Simulation summary

With r2SCAN, we obtain for S4Sc3 in I4/mmm, #139 a shear modulus of 60.4 GPa, a Young's modulus of 148 GPa, a Poisson ratio of 0.22, a density of 3.17 g/cm³, a hydrostatic bulk modulus of 89.2 GPa and a universal anisotropy index of 0.53.
With r2SCAN, we obtain for HfNTi2 in Cmmm, #65 a shear modulus of 102 GPa, a Young's modulus of 251 GPa, a Poisson ratio of 0.23, a density of 8.07 g/cm³, a hydrostatic bulk modulus of 157 GPa and a universal anisotropy index of 0.46.
With r2SCAN, we obtain for K3Sr2P in P4/nmm a shear modulus of 5 GPa and a Young's modulus of 13 GPa.
With r2SCAN, we obtain for Sc2W3Si4 in Pnma a shear modulus of 111 GPa, a Young's modulus of 280 GPa, a Poisson ratio of 0.26, a density of 8.98 g/cm³, a hydrostatic bulk modulus of 192 GPa and a universal anisotropy index of 0.11.